Computed values

La7FeBr12 (space group R-3)
functional: r²SCAN+rVV10
energy above the hull (EAH): 44 meV atom⁻¹
atomisation energy per atom: 4.46 eV per atom
calculated density: 4.82 g/cc

Co2Ga2Sn (space group P-3m1)
functional: r²SCAN
logarithmic derivative of the magnetic moment with respect to volume: 8.90
bulk modulus: 122 GPa

Sc6Si2SbSe3 (space group C2/m)
functional: r²SCAN
average QTAIM atomic volume of Sc: 11.6 Å³
average QTAIM atomic volume of Si: 30.8 Å³
average QTAIM atomic volume of Sb: 35.0 Å³
average QTAIM atomic volume of Se: 30.5 Å³

NiTa2O6 (space group P42/mnm)
functional: rSCAN
remark: doubtful: it includes the strain energy of another functional's geometry
ΔEf: -2.73 eV per atom

C2HgN2 (space group I-42d), at 1 GPa
functional: HSEsol
theoretical energy band gap: 5.90 eV

MgWCo4Ga2 (space group P4/mmm)
functional: vdW-DF-cx
remark: doubtful: it includes the strain energy of another functional's geometry
ΔEf: -0.18 eV per atom

La4CICl4 (space group C2/m)
functional: HSE
theoretical energy band gap: 0.00 eV

YSn (space group Cmcm)
functional: r²SCAN
shortest Sn–Sn distance: 2.97 Å
shortest Y–Sn bond length: 3.11 Å

MgS2 (space group Pa-3)
functional: DD-r²SCANH
excess of the smallest direct bandgap over the fundamental bandgap at the DD-r2SCANH level: 0.18 eV

TiMnCo2Pt2Al2 (space group P-4m2)
functional: r²SCAN
density of states at the Fermi energy including spin-orbit interaction: 0.26 per eV per atom
spin-orbit-corrected cohesive energy E_coh: 5.11 eV per atom

CuAu-ordered Ga0.5Al0.5N
functional: r²SCAN
specific heat (300 K): 0.525 J/(g K)

Ca2La4Ni3N6 (space group I4mm)
functional: PBEsol+DMFT at 600 K with a fixed double counting
relative DMFT spectral weight of the magnetic ions at the poorer gap edge (taken as 0 for no gap or a gap set by a wide band): 0.00 %

PbFe(SeO4)2 (space group C2/m)
functional: HSE
theoretical smallest direct gap: 2.94 eV
theoretical band gap with SOC: 2.67 eV

YIrZn (space group Pnma)
functional: r²SCAN
density of states at the Fermi level: 0.47 per eV per atom

ScHf2Zn3 (space group P4/mmm)
functional: r²SCAN
orbital-resolved DOS at EF for Sc 3d (eV⁻¹ per Sc atom): 1.02
orbital-resolved DOS at EF for Hf 5d (eV⁻¹ per Hf atom): 1.08
orbital-resolved DOS at EF for Zn 3d (eV⁻¹ per Zn atom): 0.016

NiGeSbO6 (space group P-31c)
functional: r²SCAN+U shifted to the HSE06 gap
long-wavelength refractive index: 3.17
electronic dielectric constant: 10.0
birefringence Δn at long wavelengths: 2.172
optical birefringence at 589 nm: 1.331
direct-transition absorption onset at α = 1 × 10⁴ cm⁻¹: 1.02 eV
theoretical excess of the optical onset over the energy gap: 0.06 eV

Pb5Sn2Se2Te5 (space group Cm), Bi_Pb (site 2 of 5), 1 in 15
functional: PET-OMat-S (machine-learned potential)
ΔE_sub: 0.69 eV

Cu3Sn (space group P63/mmc)
functional: r²SCAN+rVV10
transport spin polarisation Pt (negative for minority spin): 0.00 %
RMS Fermi velocity vF,rms: 10.73 10⁵ m/s
lowest Drude plasma frequency in any crystal direction: 7.31 eV
electron mean free path–resistivity product λρ_0: 10.0 10⁻¹⁶ Ω m²
minimum ρλ over the transport axes: 9.7 10⁻¹⁶ Ω m²
ρλ figure of merit along the least favorable axis: 10.1 10⁻¹⁶ Ω m²

chalcopyrite In0.5Al0.5As (space group I-42d)
functional: r²SCAN+rVV10 and r²SCAN
Fröhlich α (electrons): 0.126
polaron binding energy E_pol (electron): 4.2 meV
polaronic electron mass: 0.087 m_e
hole Fröhlich parameter αh: 0.302
polaron binding energy for holes: 10 meV
⟨ħω_LO⟩: 33 meV

ZrCo6Al5 (space group Cmmm)
functional: r²SCAN
maximum sphere-projected spin moment: 0.82 Bohr magnetons

ZrTaP (space group Pnma)
functional: r²SCAN
size of the Ta NMR quadrupolar coupling CQ: 941 MHz
frequency of the uppermost Ta NQR line: 201 MHz
P-site Vzz: 1.83 ×10²¹ V/m²
phosphorus electric field gradient (EFG) asymmetry parameter: 0.71

YAu2Al2 (space group I4/mmm)
functional: r²SCAN
shear modulus G: 33.8 GPa
E-modulus: 92.3 GPa
Poisson ratio: 0.36
calculated density: 9.07 g/cc
bulk modulus: 112 GPa
elastic anisotropy (universal index): 0.46

Mg5Ag3 (space group I4/mcm)
functional: r²SCAN
shear modulus G: 33.3 GPa
E-modulus: 84.2 GPa
Poisson ratio: 0.27
calculated density: 4.78 g/cc
bulk modulus: 59.9 GPa
elastic anisotropy (universal index): 0.95

ordered Cd0.5Zn0.5S (space group P-4m2), at 300 K
functional: r²SCAN
median mean free path Λ of thermal energy carriers: 170 nm
median group speed of heat-conducting phonon modes: 2.2 km/s
median τ of heat-carrying phonons: 74 ps

ScHfAu4 (space group C2/m)
functional: GGA-PBEsol
electronic DOS in a window of about ±0.2 eV centered on the Fermi energy: 0.219 states/eV per atom

ordered Ga0.5Al0.5P (space group R3m)
functional: r²SCAN
remark: without LO-TO splitting
highest optical phonon frequency at Γ: 442 cm⁻¹

TaI4 (space group P-1)
functional: r²SCAN+rVV10
energy above the hull (EAH): 10 meV atom⁻¹
atomisation energy per atom: 3.35 eV per atom
calculated density: 5.94 g/cc
spin-orbit-corrected formation energy per atom: -0.513 eV per atom

CuC2O2N2H10Cl2 (space group P-1)
functional: r²SCAN+rVV10
stiffness coefficient c44: 22.7 GPa
stiffness coefficient c55: 10.2 GPa
stiffness coefficient c66: 11.3 GPa
stiffness coefficient c14: 1.4 GPa
stiffness coefficient c15: 2.5 GPa
stiffness coefficient c16: -0.7 GPa

K2SbO2(PO4) (space group Pnma)
functional: r²SCAN
Sb-site Vzz: -12.6 ×10²¹ V/m²
antimony electric field gradient (EFG) asymmetry parameter: 0.83
size of the Sb NMR quadrupolar coupling CQ: 165 MHz
frequency of the uppermost Sb NQR line: 44.9 MHz
P-site Vzz: -5.71 ×10²¹ V/m²
phosphorus electric field gradient (EFG) asymmetry parameter: 0.76

molybdenum(110)/beryllium diphosphide (11-1)
functional: r²SCAN+rVV10
remark: this method failed a lab check: work of separation
interfacial work of separation: 2.53 J/m2

DyIr3B2 (space group P6/mmm)
functional: r²SCAN+SOC
remark: The undoped crystal's own electrons and holes change the coefficient by 10 μV/K or more up to 10²¹ per cm³ at 300 K, up to 10²¹ at 600 K and up to 10²¹ at 900 K, and the second set's often at heavier doping and lower temperature too. Those values, of which some even have their sign reversed, hang on the overlap, and on giving electrons and holes the same relaxation time. r2SCAN can close a real gap. In the DFT code and without spin-orbit coupling, HSE06 gives these bands no gap
intrinsic thermopower at 300 K with a scattering rate proportional to the density of states: -9 μV/K
intrinsic thermopower at 600 K with a scattering rate proportional to the density of states: -15 μV/K
intrinsic thermopower at 900 K with a scattering rate proportional to the density of states: -22 μV/K

GaNbF6 (space group P312)
functional: r²SCAN
stiffness coefficient c11: 12.0 GPa
stiffness coefficient c12: 7.7 GPa
stiffness coefficient c13: 13.1 GPa
stiffness coefficient c33: 31.3 GPa
stiffness coefficient c44: 7.9 GPa
stiffness coefficient c15: 3.1 GPa